Simulation summary

NbMn4Al (F-43m)
functional: r²SCAN
lowest zone-centre optic mode frequency (negative when imaginary): -97.67 cm⁻¹

AlNbO4 (I-4m2)
functional: MACE-MPA-0+D3(BJ) (machine-learned potential)
lowest zone-centre optic mode frequency (negative when imaginary): 161.9 cm⁻¹

BaAsO3 (Fm-3m)
functional: HSE06
remark: doubtful: two programs disagree under PBEsol
lowest zone-centre optic mode frequency (negative when imaginary): -243.4 cm⁻¹

ordered Nb2W0.5Mo0.5 (P-3m1)
functional: PBEsol
lowest zone-centre optic mode frequency (negative when imaginary): 143.6 cm⁻¹
phonon-limited basal-plane resistivity at 300 K: 8.881 μΩ-cm
ρc (phonon-limited, 300 K): 9.090 μΩ-cm
total EPC strength λ: 0.562
mean free path of electrons at 300 K: 7.225 nm

Pt5In (P-62m)
functional: PBEsol
lowest zone-centre optic mode frequency (negative when imaginary): 61.41 cm⁻¹

BeMg2O3 (Imm2)
functional: PET-OMat-S (machine-learned potential)
lowest zone-centre optic mode frequency (negative when imaginary): 217.7 cm⁻¹

WNi3 (Pm-3n)
functional: PBEsol
lowest zone-centre optic mode frequency (negative when imaginary): 97.47 cm⁻¹

LaRhGe (C2/m)
functional: PBEsol
lowest zone-centre optic mode frequency (negative when imaginary): 61.74 cm⁻¹

wurtzite ZnO (P63mc)
functional: PBEsol
lowest zone-centre optic mode frequency (negative when imaginary): 94.74 cm⁻¹
lattice thermal conductivity (κxx + κyy + κzz)/3 at 300 K: 48.71 W/(m K)
phonon thermal conductivity κph in the plane normal to c at 300 K: 46.80 W/(m K)
c-axis κ_lat at 300 K: 52.52 W/(m K)
lattice thermal conductivity (κxx + κyy + κzz)/3 at 300 K with one isotope per element: 54.20 W/(m K)
expt.: thermal conductivity = 60 W/(m K), thermal conductivity = 60 W/(m K) (wurtzite, in the basal plane), thermal conductivity = 54 W/(m K) (single crystal, along c, 300 K)

BeHg3S2Se2 (Fmm2), +2% biaxial strain in the (001) plane
functional: PBEsol
lowest zone-centre optic mode frequency (negative when imaginary): 25.07 cm⁻¹

ScSnIO6 (P312)
functional: r²SCAN
lowest zone-centre optic mode frequency (negative when imaginary): 47.41 cm⁻¹
average electronic part of the relative permittivity: 4.952
zero-frequency electronic refractive index (directional average): 2.225

KLaTi2O6 (Imm2)
functional: LC-ωPBE
lowest zone-centre optic mode frequency (negative when imaginary): -140.0 cm⁻¹

H4NF (P-43m), +4.5% [110]/[001] shear strain
functional: HSE06
lowest zone-centre optic mode frequency (negative when imaginary): 194.6 cm⁻¹

ordered Sn0.25Si0.75 (Cm), ε_biax = +3% in the (001) plane, all other strains zero
functional: r²SCAN
lowest zone-centre optic mode frequency (negative when imaginary): 67.58 cm⁻¹

Ba2TiMnO6 (Fm-3m), in the Ba2ZrMnO6 lattice
functional: r²SCAN
lowest zone-centre optic mode frequency (negative when imaginary): -296.5 cm⁻¹

TaCo2B2 (I4/mmm), ε_biax = -0.75% in the (110) plane
functional: SevenNet-l3i5 (machine-learned potential)
lowest zone-centre optic mode frequency (negative when imaginary): 144.9 cm⁻¹

ZnMoO4 (P2/c), +3% uniaxial strain along [001], other dimensions held
functional: MACE-MPA-0 (machine-learned potential)
lowest zone-centre optic mode frequency (negative when imaginary): 53.30 cm⁻¹

ZnPtH6 (R-3)
functional: r²SCAN
lowest zone-centre optic mode frequency (negative when imaginary): 37.09 cm⁻¹

GeTe (germanium telluride) (P3m1)
functional: rVV10
lowest zone-centre optic mode frequency (negative when imaginary): 148.2 cm⁻¹

Sb2SO6 (C2/c)
functional: PBEsol
lowest zone-centre optic mode frequency (negative when imaginary): 55.96 cm⁻¹
average electronic part of the relative permittivity: 4.777
zero-frequency electronic refractive index (directional average): 2.186

ScPtPdIn (F-43m), ε_biax = -3.6% in the (111) plane, all other strains zero
functional: HSE06
lowest zone-centre optic mode frequency (negative when imaginary): 92.56 cm⁻¹

TeAsBr (P63mc), in the TeAsCl lattice
functional: r²SCAN+D3(BJ)
lowest zone-centre optic mode frequency (negative when imaginary): 31.88 cm⁻¹

RuPd3 (Pm-3m)
functional: BEEF-vdW
lowest zone-centre optic mode frequency (negative when imaginary): 147.2 cm⁻¹

InGa2AsP2 (I-4m2)
functional: r²SCAN
lowest zone-centre optic mode frequency (negative when imaginary): 72.60 cm⁻¹
lattice thermal conductivity (κxx + κyy + κzz)/3 at 300 K: 35.15 W/(m K)
phonon thermal conductivity κph in the plane normal to c at 300 K: 38.53 W/(m K)
lattice thermal conductivity (κxx + κyy + κzz)/3 at 300 K with one isotope per element: 35.88 W/(m K)